Computed values

GdYCuO4 (Cmcm) / MACE-MPA-0 (machine-learned potential) / volume of the conventional unit cell (28 atoms) 360.7 Å³
C₉H₁₁N₃O₂S (P-1, #2) / r2SCAN+rVV10 / volume of the conventional unit cell (Z = 2) 478.9 Å³
Fe1 O6 Rb1 Si2 (C2/c, #15) / r2SCAN+U / volume of the conventional unit cell (40 atoms) 477.2 Å³
Ni3 Si1 (Pm-3m, #221) / HSE06 / volume of the conventional unit cell (Z = 1) 41.52 Å³
Ag2 Ba1 Se2 (I4/mmm, #139) / r2SCAN-L / volume of the conventional unit cell 252.0 Å³ / number of formula units Z 2
K1 P1 Zn1 (P6₃/mmc, #194) / WC / volume of the conventional unit cell (6 atoms) 141.9 Å³ / volume per atom 23.66 Å³
Cs4AsI (R-3m) / r2SCAN / volume of the conventional unit cell (hexagonal axes, Z = 3) 1062 Å³ / volume per atom 58.98 Å³
Ru3 V2 Y1 (P4/mmm, #123) / MACE-MPA-0 (machine-learned potential) / volume of the conventional unit cell (6 atoms) 94.76 Å³
α-SnSe (Pnma) / r2SCAN+rVV10 / volume of the conventional unit cell (8 atoms) 218.3 Å³ / volume per atom 27.29 Å³
Al1 In1 S1 Se1 (Pm, #6) / PBE+D3(BJ) / volume of the conventional unit cell 403.5 Å³ / number of formula units Z 4
GaAlP2 (P-4m2) / PBEsol / volume of the conventional unit cell (4 atoms) 81.19 Å³ / volume per atom 20.30 Å³
Ag3 Mo2 Pt3 (Amm2, #38) / PBEsol / volume of the conventional unit cell (16 atoms) 249.7 Å³ / volume per atom 15.61 Å³
Al2 B6 Zn1 (P6/mmm, #191) / r2SCAN+rVV10 / volume of the conventional unit cell (Z = 1) 77.40 Å³
Au3 Fr1 S2 (P-3m1, #164) / PBEsol / volume of the conventional unit cell 175.4 Å³ / number of formula units Z 1 / volume per atom 29.24 Å³
O8 Ti1 W2 (C2/m, #12) / optB86b-vdW / volume of the conventional unit cell (Z = 2) 302.3 Å³
Ge1 P4 Si1 Zn2 (I-4, #82) / r2SCAN+rVV10 / volume of the conventional unit cell 307.7 Å³ / number of atoms in the cell 16